First-principles data

Compound, Space group, Method, Result
SiSn, Cm, GFN1-xTB (tight binding), unit cell volume (12 atoms) 321.1 Å³
BaYGa, Cmcm, r2SCAN+rVV10, cell volume V (12 atoms) 434.9 Å³; volume per atom 36.24 Å³
Sr3Al2Si4, P-3m1, PBE, cell volume (Z = 1) 219.0 Å³; volume per atom 24.33 Å³
fcc calcium metal, -, PBEsol, conventional cell volume 162.2 Å³; number of atoms in the cell 4